Simulation summary

Q: What does r2SCAN give for Br2ClGaO6 in P21/m (remark: without LO-TO splitting)?
A: The top optical phonon is 848 cm⁻¹.

Task: estimate the r2SCAN+rVV10 result for BaGeSe3 in P21 (spin-unpolarized).
Answer: energy of formation -1.20 eV per atom

Task: estimate the r2SCAN+rVV10 result for Cs7GaP8O24 in P1.
Answer: net moment 0.00 μB per atom

Task: estimate the PBE result for BrClLi2 in P-3m1 ((3+3) SL).
Answer: theoretical band gap 4.98 eV

Q: What does PBEsol give for a (100) film of NbWGe2Si2 (about 12 Å thick (on the ordered crystal's own axes), with V for the outermost Ge)?
A: The work function is 4.08 eV.

Task: estimate the PBE result for EuMoN3 in Pm-3m.
Answer: density 7.63 g/cm³, energy above competing phases 115 meV/atom, cohesive energy 5.36 eV/atom and states at Fermi level 0.63 per eV per atom

Task: estimate the r2SCAN result for F3HgSr in I4/mmm.
Answer: density 6.25 g/cm³ and cohesive energy 4.04 eV/atom

Q: What does PET-OMAD-S (machine-learned potential) give for LuNi4Sb4Y3 in P-43m?
A: The bulk modulus is 97 GPa.

Task: estimate the LDA result for N2ScY in I41/amd.
Answer: theoretical band gap 0.00 eV

Task: estimate the r2SCAN result for CaCdGe2O6 in R3.
Answer: volume 11.5 Å³ per atom

Q: What does PBEsol give for CdHfRh2 in Fm-3m?
A: The volume is 16.1 Å³ per atom.

Task: estimate the r2SCAN+rVV10 result for MoSSe in R3m.
Answer: volume 19.4 Å³ per atom